DFT results

Na4Cd3(CO3)4(OH)2 (P2_1/c)
functional: r2SCAN+rVV10
unit-cell volume (54 atoms): 591.8 Å³

infinite-layer CuCaO2
functional: PBEsol
unit-cell volume: 45.93 Å³
number of formula units Z: 1

Sn8Au2Ag (C2/m)
functional: r²SCAN
unit-cell volume: 550.7 Å³
number of formula units Z: 2

Ge2Pb3C3Sn2 (R3m)
functional: SevenNet-0 (machine-learned potential)
unit-cell volume (hexagonal axes): 669.1 Å³
number of formula units Z: 3

LiFeSi2O6 (P-4)
functional: r2SCAN+U
unit-cell volume (Z = 8): 1796 Å³

Al2Cu2CoPtTa2 (P-4m2)
functional: r²SCAN
unit-cell volume (Z = 1): 112.7 Å³
volume per atom: 14.08 Å³

PbHgSe2 (P-6m2)
functional: rev-vdW-DF2
unit-cell volume (8 atoms): 288.4 Å³

FeGeN2 (P6_3/mmc)
functional: r²SCAN
unit-cell volume: 81.34 Å³
number of atoms in the cell: 8
volume per atom: 10.17 Å³

Ti5ZrHfSc (Amm2)
functional: PBEsol
unit-cell volume (16 atoms): 299.3 Å³
volume per atom: 18.71 Å³

B2 CdCa (Pm-3m)
functional: PBEsol
unit-cell volume: 53.55 Å³
number of formula units Z: 1

CoRuBaAs2 (I-4m2)
functional: BEEF-vdW
unit-cell volume (Z = 2): 209.7 Å³

Sc4SbTe3S (Cm)
functional: r²SCAN
unit-cell volume: 470.4 Å³
number of atoms in the cell: 18

Mg7Bi16TlO48 (Fmmm)
functional: r2SCANh
unit-cell volume: 3678 Å³
number of atoms in the cell: 288

PbB2Se4 (Pmna)
functional: HSE06
unit-cell volume: 296.9 Å³
number of formula units Z: 2
volume per atom: 21.21 Å³

Bi2Sr3O (Cmcm)
functional: SevenNet-0 (machine-learned potential)
unit-cell volume: 784.6 Å³
number of atoms in the cell: 24

Mn2Na2AsSb (P4mm)
functional: PBEsol
unit-cell volume: 125.4 Å³
number of formula units Z: 1
volume per atom: 20.90 Å³

Ga2CdO4 (P-42m)
functional: WC
unit-cell volume: 100.9 Å³
number of atoms in the cell: 7
volume per atom: 14.41 Å³

RhFe2Ta (P4/mmm)
functional: r²SCAN
unit-cell volume: 54.36 Å³
number of atoms in the cell: 4
volume per atom: 13.59 Å³

Li2KCsSe2 (P4mm)
functional: PET-MAD-S 1.6 (machine-learned potential)
unit-cell volume: 165.5 Å³
number of formula units Z: 1

CeNO4 (Cmcm)
functional: PBE
unit-cell volume (24 atoms): 408.5 Å³
volume per atom: 17.02 Å³

Al5Pt2Ti (I4/mmm)
functional: HSE06
unit-cell volume: 242.1 Å³
number of formula units Z: 2

Cu2InGaSe4 (I-4)
functional: RPBE+D3
unit-cell volume: 372.3 Å³
number of formula units Z: 2
volume per atom: 23.27 Å³

AuPt3Pd (C2/m)
functional: r²SCAN
unit-cell volume (20 atoms): 315.6 Å³

Ba3La (I4/mmm)
functional: LDA
unit-cell volume: 359.6 Å³
number of atoms in the cell: 8